{"compound": "LiCaAl4", "space_group": "F-43m", "method": "DFT-r2SCAN", "CIELAB a* − b*": 13}